DFT results

The (0001) surface of Ta3Au2C2 in R-3m was studied in r²SCAN (remark: on the first side of (0001), next to Au), where its dissociation barrier of adsorbed H2O (r2SCAN) equals 1.55 eV, its r2SCAN H2O(g) dissociative chemisorption barrier equals 1.28 eV, its energy of dissociatively adsorbed H2O with adjacent fragments, using the r²SCAN functional equals 0.75 eV and its E_TS for H2O dissociation in r2SCAN equals 1.28 eV. The (102) surface of tetragonal Cu3Ga4Se8 in P-4 was studied in r²SCAN (remark: on the CuGa2Se4 side of (102), O next to Ga, H to Se), where its dissociation barrier of adsorbed H2O (r2SCAN) equals 0.91 eV, its E_TS for H2O dissociation in r2SCAN equals -0.1 eV and its energy of dissociatively adsorbed H2O with adjacent fragments, using the r²SCAN functional equals -0.22 eV. The (10-1) surface of LiMgMnIn13GaAs16 in P1 was studied in r²SCAN (remark: on the InAs side of (10−1), O next to In, H to As), where its dissociation barrier of adsorbed H2O (r2SCAN) equals 1.09 eV, its r2SCAN H2O(g) dissociative chemisorption barrier equals 0.30 eV, its energy of dissociatively adsorbed H2O with adjacent fragments, using the r²SCAN functional equals 0.11 eV and its E_TS for H2O dissociation in r2SCAN equals 0.3 eV. Within r²SCAN, the (100) surface of TaW3Si8 in P4/mmm (remark: on the TaWSi4 side of (100), O next to Ta, H to Si and Ta) is found to have a dissociation barrier of adsorbed H2O (r2SCAN) of 0.62 eV, an E_TS for H2O dissociation in r2SCAN of -0.3 eV and an energy of dissociatively adsorbed H2O with adjacent fragments, using the r²SCAN functional of -1.91 eV.